With r2SCAN, we obtain for Ca2 Mg4 Ni1 S7 [R-3m] a unit cell volume (hexagonal axes) of 780.8 Å³ and a number of formula units Z of 3. Calculations on Nb2 Se5 [C2/m] with r²SCAN+rVV10 yield a unit cell volume of 632.8 Å³, a number of formula units Z of 4 and a volume per atom of 22.60 Å³. Calculations on In5 Pd7 [C2/m] with r2SCAN yield a unit cell volume (Z = 2) of 427.2 Å³. With r²SCANh, we obtain for O40 S7 Sn8 Te1 [C2] a unit cell volume (Z = 2) of 1503 Å³.